At the r²SCAN shifted to the HSE06 gap level, SrTcTeO6 (P312) shows a lowest photon energy with direct absorption coefficient α_dir ≥ 1 μm⁻¹ of 3.10 eV, a calculated offset of the absorption onset above the band gap of 0.15 eV, a lowest photon energy with direct absorption coefficient α_dir ≥ 10 μm⁻¹ of 3.65 eV, a direct absorption coefficient at 589 nm of 0.00 per μm and a photovoltaic efficiency limit of a 0.5 μm film from direct optical transitions of 3.1 %.
At the r²SCAN+rVV10 level, TiAlN2(001) [rock salt (100)] on RbLaO2(10-14) (remark: this method failed a lab check: work of separation) shows a work of separation per unit area of 1.18 J m-2.
According to r²SCAN+U, ordered Na0.8Li0.2F (P3m1) has a calculated density of 2.69 g cm⁻³.
According to r²SCAN+rVV10 and r²SCAN, In1 Se3 Y1 (R3m) has a highest thickness-shear piezoelectric coupling K² of 5.5 %, a maximum e31,f of a clamped film of 0.24 C/m2 and a maximum energy harvesting figure of merit of 0.55 GPa.
At the r²SCAN+rVV10 level, S1 Se2 (P1) shows a bulk elastic modulus of 11 GPa.
According to r²SCAN+rVV10, K3 Np1 S6 Sr2 (C2/m) has a formation energy relative to the convex hull of 18 meV atom⁻¹, a cohesive energy Ec of 4.39 eV per atom, a calculated density of 3.61 g cm⁻³ and a DFT+SOC formation energy of -1.891 eV per atom.
At the r²SCAN with HSE06 band edges level, an As-on-P substitution in Fe2 Mo1 P12 (Pbcn) (site 8d at 0.09 0.44 0.36, in the growth that favours it most) shows an E_form (EF at midgap) of 0.33 eV.
According to r²SCAN+rVV10, Sb5 Sr1 (C2/m) has a bulk resistivity times mean free path along the axis where the product is largest of 32.6 ×10⁻¹⁶ Ω m².
At the GGA-PBEsol level, Cs1 N3 (P4/mmm) shows a lowest optical phonon frequency at Γ (imaginary shown as negative) of 92.22 cm^-1, a mean electronic dielectric constant ε∞ of 2.719, a direction-averaged n(0) of 1.649 and a ne − no of 0.402.
According to r²SCAN+rVV10, K2 Mg1 Te6 U2 (C2/m) has a number of electrons in occupied 3p states per K atom of 6.0, an occupied K 3p band center relative to the Fermi level of -14.31 eV, a number of electrons in occupied 6d states per U atom of 2.4, a number of electrons in occupied 5f states per U atom of 2.9, an occupied U 5f band center relative to the Fermi level of -0.82 eV and a number of electrons in occupied 5s states per Te atom of 1.7.
At the r2SCAN meta-GGA level, CsKLiSb (R3m) shows an average electron effective mass of 0.19 m_e.
At the a dielectric-dependent hybrid + spin-orbit coupling level, PbZrO3/SrSnO3 on SrSnO3(001) (remark: this method failed a lab check: barrier for electrons) shows a ΔEc (second layer relative to the first layer) of -0.545 eV.
According to r²SCAN+rVV10, Ni1 Te4 Ti1 (P2/c) has a magnetic moment of 0.00 μB per atom.
According to r²SCAN+SOC, Ge2 V1 (I4/mmm) has an enthalpy of formation of -0.08 eV per atom.
At the r²SCAN+rVV10 level, Br8 Sc1 Sr2 Tl1 (P2/m) shows a formation energy relative to the convex hull of 86 meV atom⁻¹, a cohesive energy Ec of 3.81 eV per atom, a calculated density of 4.19 g cm⁻³ and a DFT+SOC formation energy of -1.930 eV per atom.
At the r²SCAN with HSE06 band edges level, a H-on-O substitution in corundum (Al2O3) (in the growth that favours it most) (remark: further charges may be stable) shows a formation energy E_f of the defect with charge +1 for a Fermi level at the top of the valence band of -3.24 eV, a formation energy E_f of the defect with charge 0 for a Fermi level at the top of the valence band of 3.80 eV and a formation energy E_f of the defect with charge -1 for a Fermi level at the top of the valence band of 10.97 eV.